{"compound": "rhombohedral LaCuO₃", "method": "Meep, on r2SCAN+U with the gap of HSE06", "wire-grid ER (365 nm) [dB]": 19.6, "transmittance of the wire-grid polarizer at 365 nm [%]": 63}